Simulation summary

- MnSi2 (I4/mcm, #140): OFR2 conventional cell volume 147.1 Å³, number of atoms in the cell 12
- Ti2Rh (I4/mmm): r²SCAN conventional cell volume 91.20 Å³, number of formula units Z 2
- Ba4Y3LuO10 (Cm, #8): B3LYP+SOC unit cell volume 680.6 Å³, number of formula units Z 2, volume per atom 18.91 Å³
- BaPbTa2O6 (P4/mmm, #123): MACE-MPA-0 (machine-learned potential) cell volume V 139.7 Å³, number of formula units Z 1
- InClF2 (P4_2/mnm, #136): r²SCAN unit cell volume 282.9 Å³, number of atoms in the cell 16, volume per atom 17.68 Å³
- BaZnGa (C2/m, #12): HISS (remark: doubtful: it relaxed to a cell whose proportions differ from the given one's by over 8%) unit-cell volume (Z = 4) 325.6 Å³, volume per atom 27.13 Å³
- Li2Se (Pnma, #62): r2SCAN+D4 cell volume V (Z = 4) 198.6 Å³, volume per atom 16.55 Å³
- Au2TaF3 (C2/c): r²SCAN unit-cell volume 1939 Å³, number of atoms in the cell 120
- perovskite PrCoO3 (Pnma, #62): r²SCAN cell volume (20 atoms) 217.8 Å³
- Sc2FeRh4SiB2 (P4/mbm, #127): r²SCAN cell volume (Z = 2) 246.6 Å³
- ZrPdGe (Pnma): HSE unit-cell volume (12 atoms) 204.3 Å³, volume per atom 17.02 Å³
- In (Im-3m): r²SCAN unit cell volume (2 atoms) 53.26 Å³, volume per atom 26.63 Å³